First-principles data

[r²SCAN+rVV10 with HSE06 band edges] Bi₃Ca₅F (I4/mcm), La atom occupying a Ca lattice site (LaCa), growth environment most conducive to this defect, lattice site 4c (0, 0, 0): midgap formation energy = 0.22 eV
[r²SCAN+rVV10 with HSE06 band edges] Bi₂Mg₂Sr (P3̄m1), Sr-on-Mg antisite defect (SrMg), at the allowed chemical potentials that minimize its formation energy: midgap formation energy = 0.89 eV
[r²SCAN with HSE06 band edges] BaSb2O6 (P-31m), interstitial O, in the growth that favours it most: midgap formation energy = 2.63 eV
[r²SCAN with HSE06 band edges] chalcopyrite AgGaS2 (I-42d), N on S's site, in the growth that favours it most: midgap formation energy = 2.40 eV
[r²SCAN with HSE06 band edges] SiC (P3m1), native Si interstitial (Siᵢ), at the allowed chemical potentials that minimize its formation energy (remark: further charges may be stable): midgap formation energy = 7.58 eV
[r²SCAN with HSE06 band edges] Ba(ClO3)2·H2O (C2/c), N on O's site, site 8f at 0.12 0.36 0.12, in equilibrium with the phases into which the crystal would decompose: midgap formation energy = 5.40 eV
[r²SCAN+rVV10 with HSE06 band edges] GaSr₂SiP (P2₁/m), C atom occupying a P lattice site (CP), at the allowed chemical potentials that minimize its formation energy: midgap formation energy = 2.04 eV
[r²SCAN with HSE06 band edges] Bi2O2Te (I4/mmm), Te vacancy, in the growth that favours it most (remark: further charges may be stable): midgap formation energy = 0.23 eV
[r²SCAN+rVV10 with HSE06 band edges] ordered GaSb₀.₂₅As₀.₇₅ (P4̄3m), As-on-Sb antisite defect (AsSb), at the allowed chemical potentials that minimize its formation energy (remark: Its formation energy is below zero at every Fermi level, so either the crystal takes up this defect in bulk, or a competing phase that would limit it isn't listed): midgap formation energy = -0.19 eV
[r²SCAN+rVV10 with HSE06 band edges] ordered Mg₀.₇₅Hg₀.₂₅Se (Pmn2₁), Hg-on-Mg antisite defect (HgMg), 2a site at x = 0, y = 0.17, z = 0, growth conditions giving the lowest defect formation energy: midgap formation energy = 0.11 eV
[r²SCAN with HSE06 band edges] pyrite-type PtP2 (Pa-3), O on P's site, in the growth that favours it most (remark: further charges may be stable): midgap formation energy = 1.92 eV
[r²SCAN+rVV10 with HSE06 band edges] Te (R3̄), substitutional N impurity (NTe), at the allowed chemical potentials that minimize its formation energy: midgap formation energy = 3.36 eV
[r²SCAN+rVV10 with HSE06 band edges] Ag2Al2Te3S (C2), S vacancy, in the growth that favours it most: midgap formation energy = 1.51 eV
[r²SCAN with HSE06 band edges] BiMg₃N (Pm3̄m), Te atom occupying a Bi lattice site (TeBi), at the allowed chemical potentials that minimize its formation energy: midgap formation energy = 0.06 eV
[r²SCAN+rVV10 with HSE06 band edges] K4GeSe4 (P-43n), Ge vacancy, site 6c at 0.25 0.5 0, in the growth that favours it most (remark: further charges may be stable): midgap formation energy = 1.57 eV
[r²SCAN+rVV10 with HSE06 band edges] InZnAgTe₃ (Cm), Li atom occupying a Zn lattice site (LiZn), at the allowed chemical potentials that minimize its formation energy: midgap formation energy = -0.03 eV